First-principles data

## LiBeB5As (Cmce)
r2SCAN+rVV10 results
cell volume V (64 atoms): 608.6 Å³

## CdCuLuAs2 (P3m1)
DFT-PBEsol results
cell volume V (5 atoms): 105.6 Å³

## FeMnTe2 (P-4m2)
DFT (LDA) results
cell volume V (4 atoms): 83.28 Å³
volume per atom: 20.82 Å³

## AuCsO (Cmcm)
MACE-MPA-0+D3(BJ) (machine-learned potential) results
cell volume V (Z = 4): 369.5 Å³
volume per atom: 30.79 Å³

## Ti2PbO6 (C2/m)
DFT-HSE06 results
cell volume V: 214.2 Å³
number of atoms in the cell: 18

## In3AgAs2Se2 (P-4m2)
DFT-PBEsol results
cell volume V: 222.5 Å³
number of formula units Z: 1

## W3Ti (Immm)
DFT-PBEsol results
cell volume V: 124.4 Å³
number of atoms in the cell: 8
volume per atom: 15.55 Å³

## TiGe2 (I4/mmm)
WC results
cell volume V (6 atoms): 95.01 Å³

## AlGaIn2Se6 (R3)
SevenNet-l3i5 (machine-learned potential) results
cell volume V (hexagonal axes): 726.5 Å³
number of atoms in the cell: 30

## TiMg2GeSe6 (R3)
MACE-MPA-0 (machine-learned potential) results
cell volume V (hexagonal axes): 697.5 Å³
number of atoms in the cell: 30

## Sr4PBiO (I4mm)
MACE-MPA-0+D3(BJ) (machine-learned potential) results
cell volume V (Z = 2): 402.4 Å³

## PdMn (Cmmm)
DFT-PBEsol results
remark: not the ground state
cell volume V: 172.1 Å³
number of formula units Z: 6

## CuSeO3 (P21/c)
DFT-r2SCAN results
cell volume V (40 atoms): 541.2 Å³
volume per atom: 13.53 Å³

## quadruple perovskite Ru4Cu3NaO12
DFT-r2SCAN results
cell volume V: 402.0 Å³
number of formula units Z: 2

## PuCeBa2O6 (P21/c)
DFT-r2SCAN results
cell volume V: 339.6 Å³
number of atoms in the cell: 20

## AgPd2Lu (P4/mmm)
DFT-HSE06 results
cell volume V: 70.01 Å³
number of atoms in the cell: 4

## simple cubic Sn
DFT-r2SCAN results
cell volume V (1 atom): 28.60 Å³
volume per atom: 28.60 Å³

## SnC2O4 (C2/c)
r2SCAN+rVV10 results
cell volume V (Z = 4): 368.9 Å³

## Zr3HfN4 (P-6m2)
DFT (LDA) results
cell volume V (8 atoms): 91.88 Å³
volume per atom: 11.48 Å³

## BiTi2Sb3 (Fmm2)
DFT-PBEsol results
cell volume V (Z = 4): 518.2 Å³

## Al3In3NP5 (P3m1)
DFT-HSE06 results
cell volume V: 254.9 Å³
number of formula units Z: 1

## Cs2Zn2AsP (C2/m)
DFT (LDA) results
cell volume V (24 atoms): 665.6 Å³

## Nb5Pt4Zn (P4/mmm)
DFT-r2SCAN results
cell volume V (10 atoms): 160.8 Å³

## AlGa3P2Sb2 (Cm)
DFT-r2SCAN results
cell volume V: 390.4 Å³
number of formula units Z: 2
volume per atom: 24.40 Å³

## GeSbS3 (R-3)
r2SCAN+rVV10 results
cell volume V (hexagonal axes, Z = 6): 767.7 Å³
volume per atom: 25.59 Å³

## Li2SbNbO6 (R-3)
MACE-MPA-0 (machine-learned potential) results
cell volume V (hexagonal axes): 329.9 Å³
number of atoms in the cell: 30

## CoMnAs (Pnma)
DFT-r2SCAN results
cell volume V (Z = 4): 159.4 Å³

## TiWB2 (Pmc21)
DFT-r2SCAN results
cell volume V (8 atoms): 82.04 Å³

## SnZnO2 (I4mm)
DFT (LDA) results
cell volume V: 123.4 Å³
number of atoms in the cell: 8

## PSCl (Cm)
r2SCAN+D4 results
cell volume V (Z = 4): 339.7 Å³
volume per atom: 28.31 Å³

## rutile MgF2 (P42/mnm)
PW91 results
cell volume V (6 atoms): 69.53 Å³
volume per atom: 11.59 Å³

## GaPtTi (P63/mmc)
DFT-PBEsol results
cell volume V: 89.52 Å³
number of formula units Z: 2